DFT results

- Ca2MgS3 [P-3m1]: PBEsol+D3(BJ) theoretical Eg (direct) 3.223 eV
- C12H13BF2O4 [P-1]: r2SCAN+rVV10 ΔHf -0.6 eV atom⁻¹
- K3AlO3 [C2/m]: HSE06 theoretical smallest direct band-gap energy Eg,dir 4.63 eV
- K2CoO2 [P21/c]: r2SCAN+U maximum phonon wavenumber 745 1/cm, highest Γ-point LO phonon wavenumber 745 1/cm, first moment of the normalized phonon density of states 229 1/cm, Debye temperature ΘD based on the mean phonon frequency ⟨ω⟩ 440 K, widest gap in the phonon density of states 95 1/cm, zero-point vibrational energy (ZPVE) 42.6 meV/atom
- Au (110) [Fm-3m] deposited on BaZrO3 (110) [Pm-3m], lattice match 2: r2SCAN+rVV10 minimum distance across the interface d_min 2.11 angstrom, interface dipole barrier 0.751 eV
- Cu2HfAs2 [P-3m1]: r²SCAN density of states within about 0.2 eV of the Fermi energy 0.120 states/eV per atom
- La2O2(O2) [C2/m]: r²SCAN me*[010] 0.49 m0, electron effective mass at 19° from the c axis 1.1 m0, effective mass of conduction electrons along a direction inclined 19° to the reciprocal lattice vector a* 2.9 m0
- RaCrTeO6 [C2]: r2SCAN shifted to the HSE06 gap long-wavelength refractive index 1.92, optical permittivity ε_opt 3.68, 589 nm refractive index 1.97, long-wavelength birefringence 0.124, birefringence Δn at 589 nm 0.150, Abbe no. 20
- AcF2I [P-3m1], -1.6% uniaxial strain parallel to [1-100]: r2SCAN+D3(BJ) lowest zone-centre optic mode frequency (negative when imaginary) 34.05 1/cm
- CaLi2Zn2 [I4/mmm]: PET-OMat-S (machine-learned potential) lowest zone-centre optic mode frequency (negative when imaginary) -69.68 1/cm
- U2Mo [Fmmm]: r²SCAN theoretical density 16.8 g/cm³
- Yb2Te2S2O13 [P-1]: r²SCAN Te 5p orbital occupancy per atom 1.9, normalized first moment of the occupied Te 5p projected density of states about the VBM -3.74 eV, S 3p orbital occupancy per atom 1.2, normalized first moment of the occupied S 3p projected density of states about the VBM -6.43 eV, O 2p orbital occupancy per atom 4.9, normalized first moment of the occupied O 2p projected density of states about the VBM -2.67 eV
- carbon [Fmmm]: r2SCAN+rVV10 wavelength at the reflectance minimum 450 nm, minimum reflectance of the dip 23 %
- Ni3Au2CuSn6 [P-3m1], neutral Au vacancy, 36-atom host supercell, chemical potentials taken from the elemental phases: OFR2 (remark: doubtful: it includes the strain energy of another functional's geometry) formation energy E_f 1.2 eV
- Cr2MnNi9 [P4/mmm]: r2SCAN with spin–orbit coupling spin-only saturation magnetization μ₀M_s 1.11 T
- Li2CdZnP2 [R3m]: r²SCAN first-neighbor distance r(Zn–P) 2.45 angstrom, first-neighbor distance r(Li–P) 2.47 angstrom, first-neighbor distance r(Cd–P) 2.60 angstrom